PET-OMat-S (machine-learned potential) run on Ti2Rh (I4/mmm) finished: cell volume V = 92.66 Å³, number of formula units Z = 2
r2SCAN run on Ni2BiTe (P-6m2, hexagonal) finished: cell volume V (4 atoms) = 74.84 Å³
r²SCAN+SOC run on SrCaPt3Zn (R3m, rhombohedral) finished: cell volume V (hexagonal axes, Z = 3) = 342.7 Å³
r²SCAN+D4 run on Ba3Tb2P4S16 (Pbcn) finished: cell volume = 2490 Å³, number of atoms in the cell = 100
PET-MAD-S 1.6 (machine-learned potential) run on BiAlO3 (P4mm) finished: conventional cell volume (5 atoms) = 58.71 Å³, volume per atom = 11.74 Å³
PBE run on Ba4Hf3ZrO10S2 (P4mm, tetragonal) finished: volume of the unit cell = 332.0 Å³, number of formula units Z = 1
r2SCAN run on beta-Zn2P2O7 (C2/m) finished: cell volume = 236.1 Å³, number of atoms in the cell = 22, volume per atom = 10.73 Å³
r2SCAN run on Ir2SbAsTe2 (P2_1, monoclinic) finished: unit-cell volume (12 atoms) = 254.2 Å³
r2SCAN run on PbB6O4N4 (C2, monoclinic) finished: unit cell volume = 322.8 Å³, number of atoms in the cell = 30
r2SCAN run on ScAlB3 (Cmcm, orthorhombic) finished: unit cell volume (Z = 4) = 198.0 Å³
r2SCAN run on ScHfTi2CoPd11 (Amm2) finished: volume of the conventional unit cell (Z = 2) = 482.2 Å³
r2SCAN run on K3Ca2Cl7 (Cmc2_1, orthorhombic) finished: cell volume V = 1448 Å³, number of atoms in the cell = 48
r2SCAN run on EuPdP (P6_3/mmc, hexagonal) finished: unit cell volume (Z = 2) = 123.8 Å³, volume per atom = 20.64 Å³
HSE06 run on Tl2Ti4O9 (C2/m, monoclinic) finished: unit-cell volume = 865.2 Å³, number of atoms in the cell = 60
PBEsol run on In3Al2P4As (R3m, rhombohedral) finished: volume of the conventional unit cell (hexagonal axes) = 714.8 Å³, number of formula units Z = 3
r²SCAN50 run on In4AlP3Sb2 (Imm2, orthorhombic) finished: unit cell volume = 542.9 Å³, number of atoms in the cell = 20, volume per atom = 27.15 Å³